Calculated properties

[r2SCAN with HSE06 band edges] TaSi2 on top of CdTe (110) (remark: this method failed a lab check: a barrier's change between two contacts on one III–V crystal; this method failed a lab check: a barrier's change between two nitrides or other such compounds on Si or Ge): electron barrier = 0.140 eV, hole barrier = 1.10 eV
[DFT-r2SCAN] Ti3NbN (space group Pm-3m, cubic): formation energy = -0.81 eV per atom
[r2SCAN+rVV10] C9H14N2O7 (space group P21): hole mass (along c) = 24 m_e, hole mass (along b) = 33 m_e
[r2SCAN+rVV10] KPbSb (space group P6_3mc, hexagonal): electron effective mass = 0.26 electron masses
[rMS-RPBEl] MgTlSbCl6 (space group P312, trigonal): volume = 33.6 Å³ per atom
[r2SCAN+rVV10] Cs2K3TlBr6 (space group C2/m): mean Bader charge (Cs) = 0.82 e, mean Bader charge (K) = 0.84 e, mean Bader charge (Tl) = 0.68 e, mean Bader charge (Br) = -0.81 e
[DFT-r2SCAN] Ba2CuO2F2 (space group I4/mmm): nearest neighbours (Cu–O) = 2.04 Å, nearest neighbours (Ba–F) = 2.62 Å
[SCAN+rVV10] AgC2N3 (space group Pnma, orthorhombic), molybdenum substituting for silver, 1 out of 8 (remark: doubtful: differences from other cells or methods may come from unequal k-meshes, smearings or other settings): largest spin moment on one atom = 3.386 μB
[r2SCAN+rVV10] PtSi (011)/CrO2 (100): work of separation = 2.22 J/m², shortest distance across = 1.62 Å, contact potential = -1.49 eV
[DFT-r2SCAN] GdYW2Si2C (space group Cm): sizes of spin moments (with spin-orbit coupling, Gd) = 6.97 μB
[DFT-r2SCAN] La3Ag5Al6 (space group Pmmn, orthorhombic): states at the Fermi level = 0.50 per eV per atom
[DFT-r2SCAN] SrGa3(BO3)4 (space group R32): plasma frequency = 0.39 eV, rms Fermi velocity = 0.72 ×10⁵ m/s, resistivity times mean free path = 263 ×10⁻¹⁶ Ω m², lowest plasma frequency = 0.24 eV, highest plasma frequency = 0.45 eV, resistivity times mean free path along best axis = 204 ×10⁻¹⁶ Ω m²